Computed values

crystal & space group & functional & result \\
\hline
YbRe$_3$O$_{12}$ & No. 176 & r²SCAN & electric field gradient V$_{zz}$ at Re -3.76 ×10²¹ V/m²; quadrupole asymmetry parameter for rhenium 0.04; Re NQCC (absolute value) 176 MHz; frequency of the uppermost Re NQR line 52.9 MHz \\
Y$_2$NiZnC & No. 123 & r²SCAN & electric field gradient V$_{zz}$ at Zn -2.50 ×10²¹ V/m²; quadrupole asymmetry parameter for zinc 0.00; Zn NQCC (absolute value) 7.37 MHz; frequency of the uppermost Zn NQR line 2.21 MHz; electric field gradient V$_{zz}$ at C -1.96 ×10²¹ V/m²; quadrupole asymmetry parameter for carbon 0.00 \\
CsSmO2 & P63/mmc & r²SCAN & electric field gradient V$_{zz}$ at Cs -22.8 ×10²¹ V/m²; quadrupole asymmetry parameter for cesium 0.00; Cs NQCC (absolute value) 1.89 MHz; frequency of the uppermost Cs NQR line 0.405 MHz; electric field gradient V$_{zz}$ at O 0.36 ×10²¹ V/m²; quadrupole asymmetry parameter for oxygen 0.00 \\
AgMgIn$_4$Se$_8$ & No. 160 & r2SCAN+rVV10 & electric field gradient V$_{zz}$ at Ag 0.52 ×10²¹ V/m²; quadrupole asymmetry parameter for silver 0.00; electric field gradient V$_{zz}$ at Mg -0.05 ×10²¹ V/m²; quadrupole asymmetry parameter for magnesium 0.00; Mg NQCC (absolute value) 0.218 MHz; frequency of the uppermost Mg NQR line 0.065 MHz \\
LaTb$_3$Cr$_4$O$_{12}$ & No. 6 & r2SCAN+U & electric field gradient V$_{zz}$ at La -11.2 ×10²¹ V/m²; quadrupole asymmetry parameter for lanthanum 0.44; La NQCC (absolute value) 55.9 MHz; frequency of the uppermost La NQR line 11.7 MHz \\
Tl2MnBr5 & Cm & r2SCAN+U+rVV10 & electric field gradient V$_{zz}$ at Mn -1.08 ×10²¹ V/m²; quadrupole asymmetry parameter for manganese 0.02; Mn NQCC (absolute value) 8.59 MHz; frequency of the uppermost Mn NQR line 2.58 MHz \\
CaV$_2$O$_4$ & No. 70 & r2SCAN+U & electric field gradient V$_{zz}$ at Ca 3.25 ×10²¹ V/m²; quadrupole asymmetry parameter for calcium 0.53; Ca NQCC (absolute value) 3.21 MHz; frequency of the uppermost Ca NQR line 0.667 MHz; electric field gradient V$_{zz}$ at V -7.27 ×10²¹ V/m²; quadrupole asymmetry parameter for vanadium 0.40 \\
FeIr$_5$In$_4$ & No. 123 & r²SCAN & electric field gradient V$_{zz}$ at Fe 2.17 ×10²¹ V/m²; quadrupole asymmetry parameter for iron 0.00 \\
InSn$_2$Te$_4$ & No. 122 & r2SCAN+rVV10 & electric field gradient V$_{zz}$ at Te -23.0 ×10²¹ V/m²; quadrupole asymmetry parameter for tellurium 0.56 \\
BaRuZn2Ga & P4/mmm & r²SCAN & electric field gradient V$_{zz}$ at Ba -0.06 ×10²¹ V/m²; quadrupole asymmetry parameter for barium 0.00; Ba NQCC (absolute value) 0.343 MHz; frequency of the uppermost Ba NQR line 0.171 MHz; electric field gradient V$_{zz}$ at Ru 0.43 ×10²¹ V/m²; quadrupole asymmetry parameter for ruthenium 0.00 \\
NaYb$_2$OsO$_6$ & No. 31 & r²SCAN & electric field gradient V$_{zz}$ at Na -2.91 ×10²¹ V/m²; quadrupole asymmetry parameter for sodium 0.44; Na NQCC (absolute value) 7.33 MHz; frequency of the uppermost Na NQR line 3.78 MHz \\
Ba$_2$HfO$_4$ & No. 55 & r²SCAN & electric field gradient V$_{zz}$ at Ba -20.8 ×10²¹ V/m²; quadrupole asymmetry parameter for barium 0.27; Ba NQCC (absolute value) 119 MHz; frequency of the uppermost Ba NQR line 60.0 MHz; electric field gradient V$_{zz}$ at Hf 34.4 ×10²¹ V/m²; quadrupole asymmetry parameter for hafnium 0.91 \\
beta-As2Te3 & R-3m & r2SCAN+rVV10 & electric field gradient V$_{zz}$ at As 1.39 ×10²¹ V/m²; quadrupole asymmetry parameter for arsenic 0.00; As NQCC (absolute value) 10.5 MHz; frequency of the uppermost As NQR line 5.24 MHz \\
SrY2RhO6 & P21/c & r²SCAN & electric field gradient V$_{zz}$ at Rh -19.5 ×10²¹ V/m²; quadrupole asymmetry parameter for rhodium 0.50 \\
Ca5YPd6 & Cmmm & r²SCAN & electric field gradient V$_{zz}$ at Y 0.66 ×10²¹ V/m²; quadrupole asymmetry parameter for yttrium 0.74 \\
Ti$_2$Nb$_3$Zn$_2$ & No. 12 & r²SCAN & electric field gradient V$_{zz}$ at Ti -2.11 ×10²¹ V/m²; quadrupole asymmetry parameter for titanium 0.09; Ti NQCC (absolute value) 12.6 MHz; frequency of the uppermost Ti NQR line 2.70 MHz; electric field gradient V$_{zz}$ at Zn 3.72 ×10²¹ V/m²; quadrupole asymmetry parameter for zinc 0.56 \\
Zr$_2$Pd$_2$Au & No. 63 & r²SCAN & electric field gradient V$_{zz}$ at Zr -2.81 ×10²¹ V/m²; quadrupole asymmetry parameter for zirconium 0.88; Zr NQCC (absolute value) 12.0 MHz; frequency of the uppermost Zr NQR line 3.23 MHz; electric field gradient V$_{zz}$ at Pd -3.97 ×10²¹ V/m²; quadrupole asymmetry parameter for palladium 0.21 \\
Y$_4$Ni$_3$MnO$_{12}$ & No. 2 & r2SCAN+U & electric field gradient V$_{zz}$ at Mn 1.01 ×10²¹ V/m²; quadrupole asymmetry parameter for manganese 0.60; Mn NQCC (absolute value) 8.02 MHz; frequency of the uppermost Mn NQR line 2.27 MHz \\
Sc$_5$Sn$_3$Si & No. 193 & r²SCAN & electric field gradient V$_{zz}$ at Sn 10.2 ×10²¹ V/m²; quadrupole asymmetry parameter for tin 0.94; electric field gradient V$_{zz}$ at Si 4.81 ×10²¹ V/m²; quadrupole asymmetry parameter for silicon 0.02 \\
Zr$_3$Pt$_3$Sb$_4$ & No. 220 & r²SCAN & electric field gradient V$_{zz}$ at Zr 3.12 ×10²¹ V/m²; quadrupole asymmetry parameter for zirconium 0.00; Zr NQCC (absolute value) 13.3 MHz; frequency of the uppermost Zr NQR line 3.99 MHz; electric field gradient V$_{zz}$ at Sb -15.1 ×10²¹ V/m²; quadrupole asymmetry parameter for antimony 0.00 \\
vacancy-ordered double perovskite K2PdCl6 & Fm-3m & r²SCAN & electric field gradient V$_{zz}$ at K 0.00 ×10²¹ V/m²; electric field gradient V$_{zz}$ at Pd 0.00 ×10²¹ V/m²; electric field gradient V$_{zz}$ at Cl 26.6 ×10²¹ V/m²; quadrupole asymmetry parameter for chlorine 0.00; Cl NQCC (absolute value) 52.6 MHz; frequency of the uppermost Cl NQR line 26.3 MHz \\
Cs6PtCl2 & Pnnm & r2SCAN+rVV10 & electric field gradient V$_{zz}$ at Cl -0.16 ×10²¹ V/m²; quadrupole asymmetry parameter for chlorine 0.30; Cl NQCC (absolute value) 0.324 MHz; frequency of the uppermost Cl NQR line 0.164 MHz \\
Sr$_3$Ga$_3$Ge$_2$ & No. 63 & r²SCAN & electric field gradient V$_{zz}$ at Ge -7.75 ×10²¹ V/m²; quadrupole asymmetry parameter for germanium 0.19; Ge NQCC (absolute value) 36.7 MHz; frequency of the uppermost Ge NQR line 6.10 MHz \\
Tl$_2$Y$_2$TiS$_6$ & No. 12 & r2SCAN+rVV10 & electric field gradient V$_{zz}$ at Tl -9.14 ×10²¹ V/m²; quadrupole asymmetry parameter for thallium 0.07; electric field gradient V$_{zz}$ at Y 1.93 ×10²¹ V/m²; quadrupole asymmetry parameter for yttrium 0.05; electric field gradient V$_{zz}$ at Ti -0.71 ×10²¹ V/m²; quadrupole asymmetry parameter for titanium 0.49 \\
Zr$_3$TiZn$_8$ & No. 156 & r²SCAN & electric field gradient V$_{zz}$ at Ti -0.15 ×10²¹ V/m²; quadrupole asymmetry parameter for titanium 0.00; Ti NQCC (absolute value) 0.908 MHz; frequency of the uppermost Ti NQR line 0.195 MHz \\
Mg$_5$Ga$_5$Al$_2$ & No. 12 & r²SCAN & electric field gradient V$_{zz}$ at Al 1.18 ×10²¹ V/m²; quadrupole asymmetry parameter for aluminum 0.51; Al NQCC (absolute value) 4.19 MHz; frequency of the uppermost Al NQR line 1.20 MHz \\
Sr$_4$BiNTe & No. 63 & r2SCAN+rVV10 & electric field gradient V$_{zz}$ at Bi -15.9 ×10²¹ V/m²; quadrupole asymmetry parameter for bismuth 0.14; Bi NQCC (absolute value) 162 MHz; frequency of the uppermost Bi NQR line 27.0 MHz; electric field gradient V$_{zz}$ at N 2.00 ×10²¹ V/m²; quadrupole asymmetry parameter for nitrogen 0.04 \\
CaSbO2At & Cmcm & r²SCAN & electric field gradient V$_{zz}$ at At 25.7 ×10²¹ V/m²; quadrupole asymmetry parameter for astatine 0.32 \\
LaHoPdSe$_3$ & No. 11 & r²SCAN & electric field gradient V$_{zz}$ at La 7.05 ×10²¹ V/m²; quadrupole asymmetry parameter for lanthanum 0.64; La NQCC (absolute value) 35.1 MHz; frequency of the uppermost La NQR line 7.20 MHz \\
HfZrMn$_4$ & No. 186 & r²SCAN & electric field gradient V$_{zz}$ at Hf -3.73 ×10²¹ V/m²; quadrupole asymmetry parameter for hafnium 0.01; Hf NQCC (absolute value) 304 MHz; frequency of the uppermost Hf NQR line 65.1 MHz; electric field gradient V$_{zz}$ at Zr -1.87 ×10²¹ V/m²; quadrupole asymmetry parameter for zirconium 0.20 \\
Ba$_2$CdAmO$_6$ & No. 225 & r²SCAN & electric field gradient V$_{zz}$ at Ba 1.30 ×10²¹ V/m²; quadrupole asymmetry parameter for barium 0.00; Ba NQCC (absolute value) 7.44 MHz; frequency of the uppermost Ba NQR line 3.72 MHz; electric field gradient V$_{zz}$ at Cd -4.54 ×10²¹ V/m²; quadrupole asymmetry parameter for cadmium 0.00 \\
GaV2O6 & Cm & r2SCAN+U & electric field gradient V$_{zz}$ at Ga 9.79 ×10²¹ V/m²; quadrupole asymmetry parameter for gallium 0.32; Ga NQCC (absolute value) 40.5 MHz; frequency of the uppermost Ga NQR line 20.6 MHz \\